Calculated properties

TiV3O (P4mm) by DFT-r2SCAN => volume of the unit cell 180.3 Å³, number of atoms in the cell 15, volume per atom 12.02 Å³